Computed values

formula, symmetry, functional, result
Zr2InSb3, "P-4m2, tetragonal", r²SCAN, states at the Fermi level 0.35 per eV per atom
Sr3Au2Al4, "C2/m, monoclinic", r²SCAN, mean Bader basin volume (Sr) 20.1 Å³; mean Bader basin volume (Au) 39.8 Å³; mean Bader basin volume (Al) 24.2 Å³